First-principles data

[PBEsol] Mg2Zn3S3Se2 (R3m, No. 160): conventional cell volume (hexagonal axes) = 652.2 Å³, number of atoms in the cell = 30
[SevenNet-l3i5 (machine-learned potential)] In4AlP4Sb (Imm2): unit cell volume = 540.5 Å³, number of atoms in the cell = 20, volume per atom = 27.03 Å³
[r2SCAN] SrCF (C2/m, No. 12): unit cell volume (Z = 4) = 212.3 Å³
[optB86b-vdW] α-NiS (P63/mmc): cell volume = 52.72 Å³, number of atoms in the cell = 4, volume per atom = 13.18 Å³
[MS2] PrCrN3 (C2/c): unit cell volume = 916.2 Å³, number of atoms in the cell = 60
[r2SCAN] Hf5Ru3 (P4/mmm, No. 123): unit cell volume (8 atoms) = 143.4 Å³
[AM05] cadmium orthogermanate (C2/m, No. 12): conventional cell volume = 166.0 Å³, number of atoms in the cell = 14
[PET-MAD-S 1.6 (machine-learned potential)] AgSnGaF6 (P312, No. 149): unit cell volume = 137.3 Å³, number of formula units Z = 1
[PET-MAD-S 1.6+D3(BJ) (machine-learned potential)] ordered W0.25Mo0.75Se2 (P-6m2, No. 187): unit-cell volume (12 atoms) = 249.4 Å³
[r²SCAN+D3(BJ)] C7H3F2As (P21/m, No. 11): unit cell volume (26 atoms) = 345.5 Å³
[HISS] BaMgSi3 (I-4m2, No. 119): unit cell volume (Z = 2) = 221.5 Å³
[r2SCAN] In3GaP4 (P-43m, No. 215): volume of the conventional unit cell = 194.7 Å³, number of formula units Z = 1